formula  symmetry  method  result
RbZr2Se6  Immm  r2SCAN+rVV10  plasma frequency 4.35 eV; square root of the mean-square Fermi velocity 15.7 ×10⁵ m/s; electrical resistivity times electron MFP 41.6 ×10⁻¹⁶ Ω m²; minimum unscreened plasma frequency 0.09 eV; Drude plasma energy (maximum over directions) 7.52 eV; resistivity × MFP along the best axis 13.9 ×10⁻¹⁶ Ω m²
PdAg6Au  P-6m2  r2SCAN  plasma frequency 6.75 eV; square root of the mean-square Fermi velocity 11.2 ×10⁵ m/s; electrical resistivity times electron MFP 12.6 ×10⁻¹⁶ Ω m²; minimum unscreened plasma frequency 6.47 eV; Drude plasma energy (maximum over directions) 7.28 eV; resistivity × MFP along the best axis 11.1 ×10⁻¹⁶ Ω m²
AgRh2Te4  Fd-3m  r2SCAN+rVV10  plasma frequency 2.69 eV; square root of the mean-square Fermi velocity 4.20 ×10⁵ m/s; electrical resistivity times electron MFP 29.3 ×10⁻¹⁶ Ω m²
TiFe14Al  Cmmm  r2SCAN  plasma frequency 4.24 eV; square root of the mean-square Fermi velocity 4.03 ×10⁵ m/s; electrical resistivity times electron MFP 12.8 ×10⁻¹⁶ Ω m²; minimum unscreened plasma frequency 4.06 eV; Drude plasma energy (maximum over directions) 4.45 eV; resistivity × MFP along the best axis 11.2 ×10⁻¹⁶ Ω m²
Sr2NiAuIn4  Amm2  r2SCAN  plasma frequency 4.18 eV; square root of the mean-square Fermi velocity 6.25 ×10⁵ m/s; electrical resistivity times electron MFP 18.7 ×10⁻¹⁶ Ω m²; minimum unscreened plasma frequency 3.58 eV; Drude plasma energy (maximum over directions) 4.54 eV; resistivity × MFP along the best axis 16.7 ×10⁻¹⁶ Ω m²
Hf4FeGa3  Pmm2  r2SCAN  plasma frequency 2.55 eV; square root of the mean-square Fermi velocity 2.67 ×10⁵ m/s; electrical resistivity times electron MFP 22.7 ×10⁻¹⁶ Ω m²; minimum unscreened plasma frequency 1.54 eV; Drude plasma energy (maximum over directions) 3.30 eV; resistivity × MFP along the best axis 14.5 ×10⁻¹⁶ Ω m²
Cu2Nb3Se6  Cmc2_1  r2SCAN  plasma frequency 2.10 eV; square root of the mean-square Fermi velocity 3.19 ×10⁵ m/s; electrical resistivity times electron MFP 37.0 ×10⁻¹⁶ Ω m²; minimum unscreened plasma frequency 1.69 eV; Drude plasma energy (maximum over directions) 2.45 eV; resistivity × MFP along the best axis 28.0 ×10⁻¹⁶ Ω m²
Nb2AuAl3  P6_3/mmc  r2SCAN  plasma frequency 2.54 eV; square root of the mean-square Fermi velocity 3.82 ×10⁵ m/s; electrical resistivity times electron MFP 30.6 ×10⁻¹⁶ Ω m²; minimum unscreened plasma frequency 1.95 eV; Drude plasma energy (maximum over directions) 3.44 eV; resistivity × MFP along the best axis 17.0 ×10⁻¹⁶ Ω m²